Calculated properties

PtPb2 (#140); GGA-PBEsol; cell volume: 278.4 Å³; number of formula units Z: 4; volume per atom: 23.20 Å³
KCaCl3 (#63); r²SCAN; cell volume: 552.8 Å³; number of formula units Z: 4
HgAlO2 (#166); GGA-PBEsol; cell volume (hexagonal axes, Z = 3): 138.8 Å³
Ba3Au2Zn2As4 (P-3m1); HSE06; cell volume (Z = 1): 288.6 Å³
Zn4Se3S (#215); GGA-PBEsol; cell volume: 172.3 Å³; number of atoms in the cell: 8; volume per atom: 21.54 Å³
MgZnSn2As4 (I-4); r²SCAN+rVV10; cell volume (16 atoms): 418.4 Å³
NbW3 (#123); TM; cell volume (4 atoms): 64.95 Å³; volume per atom: 16.24 Å³
Ti3O4F2 (#123); GGA-PBEsol; cell volume: 94.05 Å³; number of atoms in the cell: 9
Al3InTe4 (#121); GGA-PBEsol; cell volume: 433.4 Å³; number of atoms in the cell: 16
CaInNO (Pca21); GGA-PBEsol; cell volume (16 atoms): 264.2 Å³
ZrAgZn2 (#216); MACE-MPA-0 (machine-learned potential); cell volume (16 atoms): 276.1 Å³; volume per atom: 17.26 Å³
Pd4Pt5 (#139); r²SCAN+rVV10; cell volume (18 atoms): 268.6 Å³; volume per atom: 14.92 Å³
IrAgCu2Al4 (P3m1); GGA-PBEsol; cell volume (8 atoms): 118.8 Å³; volume per atom: 14.85 Å³
NaBiTi2O6 (#99); r²SCAN+rVV10; cell volume (10 atoms): 116.1 Å³; volume per atom: 11.61 Å³
CoPt3Si8 (#221); GGA-PBEsol; cell volume: 179.7 Å³; number of formula units Z: 1
BiSbS3 (#11); r²SCAN; cell volume: 261.0 Å³; number of atoms in the cell: 10; volume per atom: 26.10 Å³